Simulation summary

compound  symmetry  method  compression modulus [GPa]
ScVC2  R-3m, no. 166  r²SCAN  236
Nb3Mo2Fe  Cmmm, no. 65  r²SCAN  199
Cu2MnSiSe4  I-42m, no. 121  r²SCAN  68
Mg4Pt5Ga  P4/mmm, no. 123  r²SCAN  145
Be5CO5  Cm  r²SCAN  190
Sr2MgZn  P4/mmm, no. 123  PET-OMat-S (machine-learned potential)  22
ScInSn  Cmcm, no. 63  r²SCAN  68
HfZr2N3  Immm  r²SCAN  269
MgAuIn  F-43m, no. 216  r²SCAN  74
NaCl-type neptunium monophosphide  -  MACE-MPA-0 (machine-learned potential)  95
Co4Al5Si3  P-43m, no. 215  GAM  153
full-Heusler FeCo2Ge  -  GGA-PBEsol  208
Hf3C2O  C2/m, no. 12  r2SCAN+rVV10  236
TiRu3  Pm-3m  PBEsol+SOC  274
ScAgGe  P-62m, no. 189  r²SCAN  103
Zn9Ni2Au  P4/mmm, no. 123  MACE-MPA-0 (machine-learned potential)  103
Nb4SnC3  P63/mmc  GGA-PBEsol  228
HfTi2O  Cmmm, no. 65  GGA-PBEsol  163
Ca4MgIn5  P4/mmm  r²SCAN  39
SrAg2V4O12  P4/nbm, no. 125  r²SCAN  60
Cs2BaGeCl6  P21/c, no. 14  r2SCAN+rVV10  24
Rh7Au  Fm-3m, no. 225  LDA  299
L21 Ni2HfAl  -  r²SCAN  174
C3H6ClN3O4  Cmc21, no. 36  r2SCAN+rVV10  20